With r2SCAN+rVV10 with HSE06 band edges, we obtain for cubic LiCl(100) on InSe(0001) (P-6m2) a valence band offset (LiCl relative to InSe) of -2.30 eV and a conduction band offset (LiCl relative to InSe) of 4.49 eV.
Calculations on rhombohedral Bi2Te3(0001) on chalcopyrite CuBS2(101) with r2SCAN+rVV10 with HSE06 band edges yield a valence band offset (Bi2Te3 relative to CuBS2) of -0.0402 eV and a conduction band offset (Bi2Te3 relative to CuBS2) of -2.51 eV.